SnGe3Si2N8 (Pm) / r2SCAN / cell volume V 171.8 Å³ / number of formula units Z 1